{"formula": "orthorhombic Ba2PF", "sg": "Pnma", "xc": "PET-MAD, harmonic, at constant volume, on a structure that the potential relaxed and DFT didn't", "harmonic heat capacity at 298 K by a learned potential [J/(mol K)]": 95.6}
{"formula": "Sr2Ge2Si", "sg": "P42/mcm", "xc": "PET-MAD, harmonic, at constant volume, on a structure that the potential relaxed and DFT didn't", "harmonic heat capacity at 298 K by a learned potential [J/(mol K)]": 118.5}
{"formula": "Li2SrP2", "sg": "I4/mmm", "case": "element: Sr", "xc": "a learned potential, harmonic, at constant volume, without any electrons' part, on a structure that the potential relaxed and DFT didn't", "harmonic heat capacity at 298 K by a learned potential [J/(mol K)]": 107.0}
{"formula": "monoclinic Ni16Ge15Te", "sg": "Pm", "xc": "a learned potential, harmonic, at constant volume, without any electrons' part, on a structure that the potential relaxed and DFT didn't", "harmonic heat capacity at 298 K by a learned potential [J/(mol K)]": 746}
{"formula": "orthorhombic AgPbI3", "sg": "Cmc21", "xc": "a learned potential, harmonic, at constant volume, without any electrons' part, on a structure that the potential relaxed and DFT didn't", "harmonic heat capacity at 298 K by a learned potential [J/(mol K)]": 123.5}
{"formula": "monoclinic In2W2O5", "sg": "P21/c", "xc": "PET-MAD, harmonic, at constant volume, on a structure that the potential relaxed and DFT didn't", "harmonic heat capacity at 298 K by a learned potential [J/(mol K)]": 179.1}
{"formula": "orthorhombic LiCaPbInSe4", "sg": "Imma", "xc": "a learned potential, harmonic, at constant volume, on a structure that the potential relaxed and DFT didn't", "harmonic heat capacity at 298 K by a learned potential [J/(mol K)]": 192.0}
{"formula": "Sc3Sb2Se", "sg": "Immm", "xc": "a learned potential, harmonic, at constant volume, without any electrons' part, on a structure that the potential relaxed and DFT didn't", "harmonic heat capacity at 298 K by a learned potential [J/(mol K)]": 141.6}
{"formula": "Sr3Nb2As4", "sg": "Pmn21", "xc": "PET-MAD, harmonic, at constant volume, on a structure that the potential relaxed and DFT didn't", "harmonic heat capacity at 298 K by a learned potential [J/(mol K)]": 214.2}
{"formula": "monoclinic Au2Sc2SnS4", "sg": "Cm", "xc": "PET-MAD, harmonic, at constant volume, on a structure that the potential relaxed and DFT didn't", "harmonic heat capacity at 298 K by a learned potential [J/(mol K)]": 209.7}
{"formula": "orthorhombic Ti2CN4", "sg": "Pnma", "xc": "PET-MAD, harmonic, at constant volume, on a structure that the potential relaxed and DFT didn't", "harmonic heat capacity at 298 K by a learned potential [J/(mol K)]": 107.8}
{"formula": "tetragonal MgTa2N4", "sg": "P4122", "xc": "PET-MAD, harmonic, at constant volume, on a structure that the potential relaxed and DFT didn't", "harmonic heat capacity at 298 K by a learned potential [J/(mol K)]": 127.4}